DFT results

When RbKCdO₂ (I4mm, No. 107) is calculated with HSE06+BSE, the binding energy of the lowest direct exciton is 1.327 eV and the energy of the lowest bright exciton is 2.288 eV.
When Eu3Ir4Ge4 (I-43m) is calculated with r2SCAN (remark: metallic, and in good metals electrons carry most of the heat), the bulk over shear modulus is 2.56, the longitudinal sound speed is 4.22 km/s, the transverse sound speed is 2.14 km/s, the mean sound speed is 2.40 km/s, the Debye temperature is 262 K and the minimum lattice thermal conductivity is 0.63 W/(m K).
When RbAs₄O₆At (P6/mmm, No. 191) is calculated with r2SCAN+rVV10, the nearest neighbours (As–O) is 1.81 Å, the nearest neighbours (Rb–O) is 3.13 Å and the nearest neighbours (As–At) is 3.66 Å.
When Co(SO₄)₂ (C2/m, No. 12) is calculated with r2SCAN+U+rVV10, the shear modulus is 12.2 GPa, the Young's modulus is 31.1 GPa, the Poisson ratio is 0.28, the density is 3.12 g/cm³, the hydrostatic bulk modulus is 16.2 GPa and the universal anisotropy index is 12.